Si2GeSn (P-4m2)
functional: PET-OMAD-S (machine-learned potential)
lowest q = 0 optical phonon frequency ν_opt (minus sign if imaginary): 77.24 cm⁻¹
mean linear expansion coefficient α at room temperature: 3.740 10⁻⁶/K
α⊥c(300 K): 1.942 10⁻⁶/K
αc at room temperature: 7.336 10⁻⁶/K
Gruneisen gamma at room temperature: 0.480
molar heat capacity at constant pressure and 300 K: 88.52 J/(mol K)

InAl2As3 (I-4m2, no. 119)
functional: PET-OMAD-S (machine-learned potential)
lowest q = 0 optical phonon frequency ν_opt (minus sign if imaginary): 57.10 cm⁻¹
mean linear expansion coefficient α at room temperature: 4.048 10⁻⁶/K
Gruneisen gamma at room temperature: 0.493
molar heat capacity at constant pressure and 300 K: 136.86 J/(mol K)
S at 298.15 K: 192.90 J/(mol K)

ZrNH (F-43m, no. 216)
functional: PET-OMAD-S (machine-learned potential)
lowest q = 0 optical phonon frequency ν_opt (minus sign if imaginary): 399.9 cm⁻¹
mean linear expansion coefficient α at room temperature: 4.623 10⁻⁶/K
Gruneisen gamma at room temperature: 1.167
molar heat capacity at constant pressure and 300 K: 42.90 J/(mol K)
S at 298.15 K: 39.36 J/(mol K)

alpha-cadmium sulfate (CdSO4) (Pmn21, no. 31), at 4 GPa
functional: r2SCAN
lowest q = 0 optical phonon frequency ν_opt (minus sign if imaginary): 65.12 cm⁻¹
mean linear expansion coefficient α at room temperature: 8.930 10⁻⁶/K
Gruneisen gamma at room temperature: 1.123
molar heat capacity at constant pressure and 300 K: 100.02 J/(mol K)
S at 298.15 K: 117.96 J/(mol K)
observed: CdSO4 (orthorhombic, Pmn21) at ambient pressure: heat capacity = 99.6 J/(mol K), standard entropy = 123 J/(mol K) (298 K)

Ba2Ge (Fm-3m)
functional: PBEsol
lowest q = 0 optical phonon frequency ν_opt (minus sign if imaginary): 71.84 cm⁻¹
mean linear expansion coefficient α at room temperature: 18.05 10⁻⁶/K
Gruneisen gamma at room temperature: 1.221
molar heat capacity at constant pressure and 300 K: 75.36 J/(mol K)
S at 298.15 K: 155.67 J/(mol K)

antiperovskite Mg3NSb
functional: r2SCAN
lowest q = 0 optical phonon frequency ν_opt (minus sign if imaginary): 156.0 cm⁻¹
mean linear expansion coefficient α at room temperature: 13.25 10⁻⁶/K
Gruneisen gamma at room temperature: 1.591
molar heat capacity at constant pressure and 300 K: 109.75 J/(mol K)
S at 298.15 K: 122.80 J/(mol K)

ordered YAs0.75Sb0.25 (Cmmm, no. 65)
functional: PBEsol
lowest q = 0 optical phonon frequency ν_opt (minus sign if imaginary): 84.23 cm⁻¹
mean linear expansion coefficient α at room temperature: 10.55 10⁻⁶/K
Gruneisen gamma at room temperature: 1.539
molar heat capacity at constant pressure and 300 K: 48.62 J/(mol K)
S at 298.15 K: 70.48 J/(mol K)

marcasite iron ditelluride (FeTe2) (Pnnm, no. 58), at 4.5 GPa
functional: PBEsol
lowest q = 0 optical phonon frequency ν_opt (minus sign if imaginary): 116.8 cm⁻¹
mean linear expansion coefficient α at room temperature: 7.416 10⁻⁶/K
Gruneisen gamma at room temperature: 1.502
molar heat capacity at constant pressure and 300 K: 70.23 J/(mol K)
S at 298.15 K: 89.76 J/(mol K)
observed: FeTe2 (Pnnm) at ambient pressure: heat capacity = 73.89 J/(mol K) (302.2 K); FeTe2 (ε, Pnnm) at ambient pressure: standard entropy = 23.94 cal/(mol K) (298 K)

MoPt (Pmma, no. 51)
functional: r2SCAN
lowest q = 0 optical phonon frequency ν_opt (minus sign if imaginary): 95.51 cm⁻¹
mean linear expansion coefficient α at room temperature: 6.749 10⁻⁶/K
Gruneisen gamma at room temperature: 2.284
molar heat capacity at constant pressure and 300 K: 48.78 J/(mol K)
S at 298.15 K: 66.16 J/(mol K)

NiB (nickel monoboride) (Cmcm, no. 63)
functional: r2SCAN
lowest q = 0 optical phonon frequency ν_opt (minus sign if imaginary): 200.8 cm⁻¹
mean linear expansion coefficient α at room temperature: 9.055 10⁻⁶/K
Gruneisen gamma at room temperature: 1.896
molar heat capacity at constant pressure and 300 K: 37.90 J/(mol K)
S at 298.15 K: 34.48 J/(mol K)
observed: heat capacity = 34.63 J/(mol K) (298.15 K), standard entropy = 30.13 J/(mol K) (298.15 K)

half-Heusler LuNiSb
functional: PET-OMAD-S (machine-learned potential)
lowest q = 0 optical phonon frequency ν_opt (minus sign if imaginary): 156.0 cm⁻¹
mean linear expansion coefficient α at room temperature: 11.22 10⁻⁶/K
Gruneisen gamma at room temperature: 1.738
molar heat capacity at constant pressure and 300 K: 73.17 J/(mol K)
S at 298.15 K: 112.32 J/(mol K)

PtAg (P-6m2, no. 187)
functional: r2SCAN
lowest q = 0 optical phonon frequency ν_opt (minus sign if imaginary): 60.10 cm⁻¹
mean linear expansion coefficient α at room temperature: 12.10 10⁻⁶/K
α⊥c(300 K): 10.20 10⁻⁶/K
αc at room temperature: 15.88 10⁻⁶/K
Gruneisen gamma at room temperature: 2.581
molar heat capacity at constant pressure and 300 K: 50.36 J/(mol K)

ZrSn2O6 (P-31m, no. 162)
functional: r2SCAN
lowest q = 0 optical phonon frequency ν_opt (minus sign if imaginary): 110.7 cm⁻¹
mean linear expansion coefficient α at room temperature: 4.167 10⁻⁶/K
Gruneisen gamma at room temperature: 0.968
molar heat capacity at constant pressure and 300 K: 170.01 J/(mol K)
S at 298.15 K: 157.05 J/(mol K)

TaMoRuPt (Pmmm, no. 47)
functional: PET-OMAD-S (machine-learned potential)
lowest q = 0 optical phonon frequency ν_opt (minus sign if imaginary): 120.8 cm⁻¹
mean linear expansion coefficient α at room temperature: 7.353 10⁻⁶/K
Gruneisen gamma at room temperature: 2.411
molar heat capacity at constant pressure and 300 K: 96.60 J/(mol K)
S at 298.15 K: 137.80 J/(mol K)

AlB2N2P (I-4m2, no. 119)
functional: r2SCAN
lowest q = 0 optical phonon frequency ν_opt (minus sign if imaginary): 284.2 cm⁻¹
mean linear expansion coefficient α at room temperature: 4.633 10⁻⁶/K
α⊥c(300 K): 6.140 10⁻⁶/K
αc at room temperature: 1.619 10⁻⁶/K
Gruneisen gamma at room temperature: 1.220
molar heat capacity at constant pressure and 300 K: 85.26 J/(mol K)

RuAl7 (P4/mmm, no. 123)
functional: PBEsol
lowest q = 0 optical phonon frequency ν_opt (minus sign if imaginary): 91.82 cm⁻¹
mean linear expansion coefficient α at room temperature: 15.50 10⁻⁶/K
Gruneisen gamma at room temperature: 2.095
molar heat capacity at constant pressure and 300 K: 187.04 J/(mol K)
S at 298.15 K: 216.08 J/(mol K)

ordered Si0.875Sn0.125 (I-42m, no. 121)
functional: PBEsol
lowest q = 0 optical phonon frequency ν_opt (minus sign if imaginary): 101.6 cm⁻¹
mean linear expansion coefficient α at room temperature: 2.361 10⁻⁶/K
Gruneisen gamma at room temperature: 0.376
molar heat capacity at constant pressure and 300 K: 20.66 J/(mol K)
S at 298.15 K: 22.77 J/(mol K)

Ba2HgGe (Fm-3m, no. 225)
functional: PBEsol
lowest q = 0 optical phonon frequency ν_opt (minus sign if imaginary): 52.57 cm⁻¹
mean linear expansion coefficient α at room temperature: 15.42 10⁻⁶/K
Gruneisen gamma at room temperature: 1.203
molar heat capacity at constant pressure and 300 K: 101.12 J/(mol K)
S at 298.15 K: 220.76 J/(mol K)

SnPtS4 (P2/m)
functional: PBEsol
lowest q = 0 optical phonon frequency ν_opt (minus sign if imaginary): 52.05 cm⁻¹
mean linear expansion coefficient α at room temperature: 8.166 10⁻⁶/K
Gruneisen gamma at room temperature: 1.171
molar heat capacity at constant pressure and 300 K: 137.94 J/(mol K)
S at 298.15 K: 185.58 J/(mol K)

AlB4P4Sb (I-4, no. 82)
functional: PET-OMAD-S (machine-learned potential)
lowest q = 0 optical phonon frequency ν_opt (minus sign if imaginary): 180.0 cm⁻¹
mean linear expansion coefficient α at room temperature: 3.328 10⁻⁶/K
Gruneisen gamma at room temperature: 0.643
molar heat capacity at constant pressure and 300 K: 172.4 J/(mol K)
S at 298.15 K: 148.9 J/(mol K)

V2Al (I4/mmm, no. 139)
functional: r2SCAN
lowest q = 0 optical phonon frequency ν_opt (minus sign if imaginary): 276.6 cm⁻¹
mean linear expansion coefficient α at room temperature: 6.592 10⁻⁶/K
Gruneisen gamma at room temperature: 1.188
molar heat capacity at constant pressure and 300 K: 68.37 J/(mol K)
S at 298.15 K: 71.46 J/(mol K)

InGa2Al2Sb5 (Imm2, no. 44)
functional: r2SCAN
lowest q = 0 optical phonon frequency ν_opt (minus sign if imaginary): 41.95 cm⁻¹
mean linear expansion coefficient α at room temperature: 5.162 10⁻⁶/K
Gruneisen gamma at room temperature: 0.629
molar heat capacity at constant pressure and 300 K: 234.9 J/(mol K)
S at 298.15 K: 370.6 J/(mol K)

In2SnS (I-42d, no. 122)
functional: PBEsol
lowest q = 0 optical phonon frequency ν_opt (minus sign if imaginary): 36.41 cm⁻¹
mean linear expansion coefficient α at room temperature: 5.743 10⁻⁶/K
Gruneisen gamma at room temperature: 0.562
molar heat capacity at constant pressure and 300 K: 95.88 J/(mol K)
S at 298.15 K: 169.56 J/(mol K)

GaAlAsSb (P3m1, no. 156)
functional: PBEsol
lowest q = 0 optical phonon frequency ν_opt (minus sign if imaginary): 47.73 cm⁻¹
mean linear expansion coefficient α at room temperature: 4.687 10⁻⁶/K
α⊥c(300 K): 4.723 10⁻⁶/K
αc at room temperature: 4.615 10⁻⁶/K
Gruneisen gamma at room temperature: 0.572
molar heat capacity at constant pressure and 300 K: 92.48 J/(mol K)

CuNb2Sb3 (P-4m2, no. 115)
functional: PBEsol
lowest q = 0 optical phonon frequency ν_opt (minus sign if imaginary): 92.02 cm⁻¹
mean linear expansion coefficient α at room temperature: 9.069 10⁻⁶/K
Gruneisen gamma at room temperature: 1.773
molar heat capacity at constant pressure and 300 K: 146.52 J/(mol K)
S at 298.15 K: 204.84 J/(mol K)

ordered GaP0.25As0.75 (P-4m2, no. 115)
functional: PBEsol
lowest q = 0 optical phonon frequency ν_opt (minus sign if imaginary): 67.83 cm⁻¹
mean linear expansion coefficient α at room temperature: 5.959 10⁻⁶/K
Gruneisen gamma at room temperature: 0.755
molar heat capacity at constant pressure and 300 K: 46.04 J/(mol K)
S at 298.15 K: 62.62 J/(mol K)

ordered In0.6Al0.4P (I-4m2, no. 119)
functional: PET-OMAD-S (machine-learned potential)
lowest q = 0 optical phonon frequency ν_opt (minus sign if imaginary): 54.85 cm⁻¹
mean linear expansion coefficient α at room temperature: 2.387 10⁻⁶/K
Gruneisen gamma at room temperature: 0.330
molar heat capacity at constant pressure and 300 K: 43.90 J/(mol K)
S at 298.15 K: 57.82 J/(mol K)

BeGeN2 (I-42d, no. 122)
functional: PET-OMAD-S (machine-learned potential)
lowest q = 0 optical phonon frequency ν_opt (minus sign if imaginary): 253.1 cm⁻¹
mean linear expansion coefficient α at room temperature: 3.534 10⁻⁶/K
Gruneisen gamma at room temperature: 0.771
molar heat capacity at constant pressure and 300 K: 59.76 J/(mol K)
S at 298.15 K: 43.28 J/(mol K)

Ga2B4N3P3 (C222)
functional: r2SCAN
lowest q = 0 optical phonon frequency ν_opt (minus sign if imaginary): 134.2 cm⁻¹
mean linear expansion coefficient α at room temperature: 4.468 10⁻⁶/K
Gruneisen gamma at room temperature: 1.024
molar heat capacity at constant pressure and 300 K: 189.1 J/(mol K)
S at 298.15 K: 147.5 J/(mol K)

Co2AlSi2 (P-3m1)
functional: r2SCAN
lowest q = 0 optical phonon frequency ν_opt (minus sign if imaginary): 222.2 cm⁻¹
mean linear expansion coefficient α at room temperature: 8.869 10⁻⁶/K
α⊥c(300 K): 11.40 10⁻⁶/K
αc at room temperature: 3.800 10⁻⁶/K
Gruneisen gamma at room temperature: 1.771
molar heat capacity at constant pressure and 300 K: 108.20 J/(mol K)

iridarsenite (IrAs2) (P21/c)
functional: PBEsol
lowest q = 0 optical phonon frequency ν_opt (minus sign if imaginary): 100.9 cm⁻¹
mean linear expansion coefficient α at room temperature: 5.832 10⁻⁶/K
Gruneisen gamma at room temperature: 1.360
molar heat capacity at constant pressure and 300 K: 69.36 J/(mol K)
S at 298.15 K: 85.17 J/(mol K)

LaInTe2 (Amm2)
functional: PBEsol
lowest q = 0 optical phonon frequency ν_opt (minus sign if imaginary): 25.58 cm⁻¹
mean linear expansion coefficient α at room temperature: 14.86 10⁻⁶/K
Gruneisen gamma at room temperature: 1.748
molar heat capacity at constant pressure and 300 K: 100.08 J/(mol K)
S at 298.15 K: 185.08 J/(mol K)